{"compound": "triclinic C8H14CaCl2N6O4", "space_group": "P-1", "method": "r2SCAN+rVV10 shifted to the HSE06 gap", "refractive index at long wavelengths": 1.69, "electronic permittivity": 2.84, "refractive index at 589 nm": 1.72, "birefringence at long wavelengths": 0.276, "birefringence at 589 nm": 0.308, "Abbe number": 28}
{"compound": "RbTl3Br4", "space_group": "Cmmm", "method": "r2SCAN+rVV10 shifted to the HSE06 gap", "refractive index at long wavelengths": 2.04, "electronic permittivity": 4.15, "refractive index at 589 nm": 2.13, "birefringence at long wavelengths": 0.003, "birefringence at 589 nm": 0.003, "Abbe number": 14}
{"compound": "monoclinic CeGdCl3", "space_group": "C2/m", "method": "r2SCAN+U shifted to the HSE06 gap", "refractive index at long wavelengths": 2.76, "electronic permittivity": 7.62, "refractive index at 589 nm": 2.36, "birefringence at long wavelengths": 0.178, "birefringence at 589 nm": 1.419, "onset of direct absorption at 1 per μm [eV]": 1.10}
{"compound": "orthorhombic BaSnSi2O6", "space_group": "Cmcm", "method": "r2SCAN shifted to the HSE06 gap", "refractive index at long wavelengths": 1.81, "electronic permittivity": 3.26, "refractive index at 589 nm": 1.84, "birefringence at long wavelengths": 0.036, "birefringence at 589 nm": 0.041, "Abbe number": 30}
{"compound": "trigonal Rb3Bi(PO4)2", "space_group": "P-3m1", "method": "r2SCAN shifted to the HSE06 gap", "refractive index at long wavelengths": 1.70, "electronic permittivity": 2.88, "refractive index at 589 nm": 1.72, "birefringence at long wavelengths": 0.009, "birefringence at 589 nm": 0.010, "Abbe number": 45}
{"compound": "Sr2GeSe4", "space_group": "P21", "method": "r2SCAN+rVV10 shifted to the HSE06 gap", "refractive index at long wavelengths": 2.37, "electronic permittivity": 5.61, "refractive index at 589 nm": 2.53, "birefringence at long wavelengths": 0.017, "birefringence at 589 nm": 0.014, "onset of direct absorption at 1 per μm [eV]": 2.65}
{"compound": "monoclinic NaTl2InBr4", "space_group": "P2/m", "method": "r2SCAN+rVV10 shifted to the HSE06 gap", "refractive index at long wavelengths": 2.20, "electronic permittivity": 4.82, "refractive index at 589 nm": 2.43, "birefringence at long wavelengths": 0.029, "birefringence at 589 nm": 0.027, "onset of direct absorption at 1 per μm [eV]": 2.05}
{"compound": "Fr3Rb5H8", "space_group": "R-3m", "method": "r2SCAN+rVV10 shifted to the HSE06 gap", "refractive index at long wavelengths": 1.70, "electronic permittivity": 2.88, "refractive index at 589 nm": 1.76, "birefringence at long wavelengths": 0.002, "birefringence at 589 nm": 0.003, "Abbe number": 14}
{"compound": "monoclinic Cs2W(O2)4", "space_group": "P2_1/c", "method": "r2SCAN shifted to the HSE06 gap", "refractive index at long wavelengths": 1.72, "electronic permittivity": 2.97, "refractive index at 589 nm": 1.75, "birefringence at long wavelengths": 0.040, "birefringence at 589 nm": 0.039, "Abbe number": 40}
{"compound": "hexagonal Na6MnTe4", "space_group": "P6_3mc", "method": "r2SCAN+rVV10 shifted to the HSE06 gap", "refractive index at long wavelengths": 2.20, "electronic permittivity": 4.85, "refractive index at 589 nm": 2.38, "birefringence at long wavelengths": 0.004, "birefringence at 589 nm": 0.007, "onset of direct absorption at 1 per μm [eV]": 2.70}
{"compound": "Mg14CoMnO16", "space_group": "Pmmm", "method": "r2SCAN+U shifted to the HSE06 gap", "refractive index at long wavelengths": 1.73, "electronic permittivity": 3.00, "refractive index at 589 nm": 1.75, "birefringence at long wavelengths": 0.023, "birefringence at 589 nm": 0.028, "Abbe number": 54}
{"compound": "trigonal LaCoTcO6", "space_group": "P312", "method": "r2SCAN+U shifted to the HSE06 gap", "refractive index at long wavelengths": 2.49, "electronic permittivity": 6.19, "refractive index at 589 nm": 2.60, "birefringence at long wavelengths": 0.172, "birefringence at 589 nm": 0.252, "onset of direct absorption at 1 per μm [eV]": 1.83}
{"compound": "monoclinic PbZr(PO4)2", "space_group": "C2/m", "method": "r2SCAN shifted to the HSE06 gap+SOC", "refractive index at long wavelengths": 1.81, "electronic permittivity": 3.26, "refractive index at 589 nm": 1.84, "birefringence at long wavelengths": 0.069, "birefringence at 589 nm": 0.075, "Abbe number": 38}
{"compound": "monoclinic CsDy(C2O4)(SO4)·H2O", "space_group": "P2_1/c", "method": "r2SCAN+rVV10 shifted to the HSE06 gap", "refractive index at long wavelengths": 1.62, "electronic permittivity": 2.63, "refractive index at 589 nm": 1.63, "birefringence at long wavelengths": 0.103, "birefringence at 589 nm": 0.110, "Abbe number": 63}
{"compound": "tetragonal Cs2AuHCl6", "space_group": "I4/mmm", "method": "r2SCAN+rVV10 shifted to the HSE06 gap", "refractive index at long wavelengths": 1.91, "electronic permittivity": 3.67, "refractive index at 589 nm": 2.03, "birefringence at long wavelengths": 0.208, "birefringence at 589 nm": 0.311, "Abbe number": 8.2}
{"compound": "TlCdMnCl5", "space_group": "C2/c", "method": "r2SCAN+U+rVV10 shifted to the HSE06 gap", "refractive index at long wavelengths": 1.85, "electronic permittivity": 3.41, "refractive index at 589 nm": 1.89, "birefringence at long wavelengths": 0.027, "birefringence at 589 nm": 0.029, "Abbe number": 30}
{"compound": "Cs2PbTa2O7", "space_group": "Imm2", "method": "r2SCAN shifted to the HSE06 gap", "refractive index at long wavelengths": 2.07, "electronic permittivity": 4.27, "refractive index at 589 nm": 2.11, "birefringence at long wavelengths": 0.038, "birefringence at 589 nm": 0.038, "Abbe number": 31}
{"compound": "Fr2NaEuCl6", "space_group": "Fm-3m", "method": "r2SCAN+rVV10 shifted to the HSE06 gap", "refractive index at long wavelengths": 1.69, "electronic permittivity": 2.87, "refractive index at 589 nm": 1.75, "onset of direct absorption at 1 per μm [eV]": 2.58, "calculated onset above band gap [eV]": 0.08, "onset of direct absorption at 10 per μm [eV]": 7.74}
{"compound": "orthorhombic KCuUSe3", "space_group": "Cmcm", "method": "r2SCAN+rVV10 shifted to the HSE06 gap", "refractive index at long wavelengths": 2.45, "electronic permittivity": 5.99, "refractive index at 589 nm": 2.71, "birefringence at long wavelengths": 0.343, "birefringence at 589 nm": 0.618, "onset of direct absorption at 1 per μm [eV]": 2.31}
{"compound": "monoclinic K3NaFeCl6", "space_group": "C2/c", "method": "r2SCAN+U+rVV10 shifted to the HSE06 gap", "refractive index at long wavelengths": 1.66, "electronic permittivity": 2.74, "refractive index at 589 nm": 1.68, "birefringence at long wavelengths": 0.010, "birefringence at 589 nm": 0.011, "Abbe number": 43, "experiment": "K3NaFeCl6 (phase not stated): refractive index 1.589; K3NaFeCl6 (rinneite, R-3c): size of the birefringence 0.001 (single crystal, at 589 nm)"}
{"compound": "monoclinic BiHgO2Br", "space_group": "P2_1/m", "method": "r2SCAN+rVV10 shifted to the HSE06 gap", "refractive index at long wavelengths": 2.27, "electronic permittivity": 5.17, "refractive index at 589 nm": 2.39, "birefringence at long wavelengths": 0.125, "birefringence at 589 nm": 0.119, "Abbe number": 13}
{"compound": "monoclinic C12H14N4O4Zn", "space_group": "C2/c", "method": "r2SCAN+rVV10 shifted to the HSE06 gap", "refractive index at long wavelengths": 1.63, "electronic permittivity": 2.66, "refractive index at 589 nm": 1.65, "birefringence at long wavelengths": 0.154, "birefringence at 589 nm": 0.164, "Abbe number": 42}
{"compound": "BaGeMoO6", "space_group": "P312", "method": "r2SCAN shifted to the HSE06 gap", "refractive index at long wavelengths": 2.06, "electronic permittivity": 4.25, "refractive index at 589 nm": 2.14, "birefringence at long wavelengths": 0.089, "birefringence at 589 nm": 0.104, "Abbe number": 18}
{"compound": "monoclinic K3DyAs2S8", "space_group": "C2/c", "method": "r2SCAN+rVV10 shifted to the HSE06 gap", "refractive index at long wavelengths": 2.12, "electronic permittivity": 4.48, "refractive index at 589 nm": 2.21, "birefringence at long wavelengths": 0.109, "birefringence at 589 nm": 0.143, "Abbe number": 15}